Simulation summary

Crystal  Space group  Theory  Result
triclinic C₁₈H₆F₁₀  P1̄  r²SCAN+rVV10  electrons per atom (filled shells, C 2p) 2.4; band centre from the valence band top (filled shells, C 2p) -5.89 eV; electrons per atom (filled shells, H 1s) 0.7; band centre from the valence band top (filled shells, H 1s) -6.28 eV; electrons per atom (filled shells, F 2p) 5.0; band centre from the valence band top (filled shells, F 2p) -7.07 eV
orthorhombic NiCoTh₂Si₄  Amm2  DFT-r2SCAN  electrons per atom (filled shells, Th 6d) 3.0; band centre from the Fermi level (filled shells, Th 6d) -3.11 eV; electrons per atom (filled shells, Th 5f) 0.6; band centre from the Fermi level (filled shells, Th 5f) -1.92 eV; electrons per atom (filled shells, Co 3d) 8.0; band centre from the Fermi level (filled shells, Co 3d) -1.79 eV
tetragonal ordered HfNiPdIn₀.₅Al₀.₅  P4̄m2  DFT-r2SCAN  electrons per atom (filled shells, In 5s) 1.1; band centre from the Fermi level (filled shells, In 5s) -6.75 eV; electrons per atom (filled shells, In 5p) 2.6; band centre from the Fermi level (filled shells, In 5p) -3.31 eV; electrons per atom (filled shells, Al 3p) 2.5; band centre from the Fermi level (filled shells, Al 3p) -3.36 eV
monoclinic AgCu₃  C2/m  DFT-r2SCAN  electrons per atom (filled shells, Cu 3d) 9.8; band centre from the Fermi level (filled shells, Cu 3d) -2.79 eV; electrons per atom (filled shells, Ag 4d) 9.8; band centre from the Fermi level (filled shells, Ag 4d) -5.34 eV
monoclinic SnNa₂TeO₆  P2₁/c  DFT-r2SCAN  electrons per atom (filled shells, Te 5p) 1.2; band centre from the valence band top (filled shells, Te 5p) -5.36 eV; electrons per atom (filled shells, O 2p) 5.1; band centre from the valence band top (filled shells, O 2p) -1.99 eV
TiPdPtCu  F-43m  DFT-r2SCAN  electrons per atom (filled shells, Cu 3d) 9.7; band centre from the Fermi level (filled shells, Cu 3d) -2.63 eV
rhombohedral V₃Ti₂KO₁₂  R3̄c  DFT-r2SCAN  electrons per atom (filled shells, K 3p) 6.0; band centre from the valence band top (filled shells, K 3p) -11.22 eV; electrons per atom (filled shells, Ti 3d) 1.9; band centre from the valence band top (filled shells, Ti 3d) -3.46 eV; electrons per atom (filled shells, V 3d) 2.9; band centre from the valence band top (filled shells, V 3d) -3.37 eV
α-Nb₂CuO₆  -  DFT-r2SCAN  electrons per atom (filled shells, Cu 3d) 9.2; band centre from the valence band top (filled shells, Cu 3d) -2.03 eV; electrons per atom (filled shells, Nb 4d) 2.5; band centre from the valence band top (filled shells, Nb 4d) -4.44 eV; electrons per atom (filled shells, O 2p) 4.9; band centre from the valence band top (filled shells, O 2p) -3.32 eV
tetragonal BiZnAu₆  P4/mmm  DFT-r2SCAN  electrons per atom (filled shells, Bi 6p) 3.4; band centre from the Fermi level (filled shells, Bi 6p) -3.85 eV
trigonal YPbKBr₆  P3̄1c  r²SCAN+rVV10  electrons per atom (filled shells, K 3p) 6.0; band centre from the valence band top (filled shells, K 3p) -12.01 eV; electrons per atom (filled shells, Pb 6s) 2.0; band centre from the valence band top (filled shells, Pb 6s) -6.02 eV; electrons per atom (filled shells, Pb 6p) 1.3; electrons per atom (filled shells, Y 4d) 1.6
Y2Ir3PdGe4  P-4m2  DFT-r2SCAN  electrons per atom (filled shells, Y 4d) 2.0; band centre from the Fermi level (filled shells, Y 4d) -2.74 eV; electrons per atom (filled shells, Ir 5d) 8.1; band centre from the Fermi level (filled shells, Ir 5d) -3.16 eV; electrons per atom (filled shells, Pd 4d) 9.2; band centre from the Fermi level (filled shells, Pd 4d) -3.93 eV
orthorhombic Bi₂InLiCs₂  Ibam  r²SCAN+rVV10  electrons per atom (filled shells, Cs 5p) 5.9; band centre from the valence band top (filled shells, Cs 5p) -9.77 eV; electrons per atom (filled shells, In 5s) 1.2; band centre from the valence band top (filled shells, In 5s) -5.32 eV; electrons per atom (filled shells, In 5p) 1.9; electrons per atom (filled shells, Bi 6s) 1.7
tetragonal Ru₂Rb₄OCl₁₀  I4/mmm  r²SCAN+rVV10  electrons per atom (filled shells, Cl 3p) 5.5; band centre from the valence band top (filled shells, Cl 3p) -2.28 eV
orthorhombic RuScSi₂  Pnma  DFT-r2SCAN  electrons per atom (filled shells, Sc 3d) 1.9; band centre from the Fermi level (filled shells, Sc 3d) -2.21 eV; electrons per atom (filled shells, Ru 4d) 7.6; band centre from the Fermi level (filled shells, Ru 4d) -2.63 eV; electrons per atom (filled shells, Si 3p) 2.8; band centre from the Fermi level (filled shells, Si 3p) -3.55 eV
monoclinic Ga₈Ir₂Rh  C2/m  DFT-r2SCAN  electrons per atom (filled shells, Ga 4p) 1.9; band centre from the Fermi level (filled shells, Ga 4p) -4.38 eV
arsenopyrite-type FeAsTe  -  DFT-r2SCAN  electrons per atom (filled shells, Te 5s) 1.8; band centre from the valence band top (filled shells, Te 5s) -11.57 eV; electrons per atom (filled shells, Te 5p) 4.0; band centre from the valence band top (filled shells, Te 5p) -3.50 eV